First-principles data

- Ag4MnO3S (space group No. 1): r2SCAN+rVV10 volume of the unit cell 808.9 Å³, number of atoms in the cell 54
- Zn3GaO3N (space group No. 156): r2SCAN volume of the unit cell 93.44 Å³, number of atoms in the cell 8
- Cd2TeSe (space group P4mm): rev-vdW-DF2 volume of the unit cell 110.9 Å³, number of formula units Z 1
- Na2LaSbTe2S2 (space group No. 10): LDA volume of the unit cell 221.5 Å³, number of atoms in the cell 8
- CsLiPb2Cl6 (space group P1): r2SCAN+rVV10 volume of the unit cell (10 atoms) 306.3 Å³, volume per atom 30.63 Å³
- Cr3O8 (space group No. 2): HSE06 volume of the unit cell (Z = 1) 172.5 Å³
- Sr2CaAs2 (space group No. 122): r2SCAN+rVV10 volume of the unit cell 2419 Å³, number of formula units Z 16, volume per atom 30.24 Å³
- CdAs2 (space group No. 98): PBEsol volume of the unit cell (12 atoms) 295.9 Å³, volume per atom 24.66 Å³
- Na2HfI6 (space group No. 87): r2SCAN+rVV10 volume of the unit cell 717.8 Å³, number of atoms in the cell 18
- Cs2CeI3Br3 (space group P1): SOGGA volume of the unit cell 363.0 Å³, number of formula units Z 1, volume per atom 40.33 Å³
- Tl2O2ClBr (space group No. 25): SCAN+rVV10 volume of the unit cell 131.2 Å³, number of formula units Z 1, volume per atom 21.86 Å³
- body-centered orthorhombic BeH2: r2SCAN volume of the unit cell 280.4 Å³, number of atoms in the cell 36